Computed values

Q: What does a photodiode's simulation (drift-diffusion, with HSE06's gap and AMSET on r2SCAN's bands) give for SrGe$_{2}$O$_{5}$ [Pbam] (wavelength: 266, thickness: 1000, diameter: 30, bias: 2, gap: HSE06, bands: semilocal)?
A: The photodiode 3 dB bandwidth is 10.20 GHz, the quantum efficiency η at λ = 266 nm is 94 %, the efficiency-bandwidth product is 9.56 GHz and the saturation photocurrent density is 2001.2 A/cm².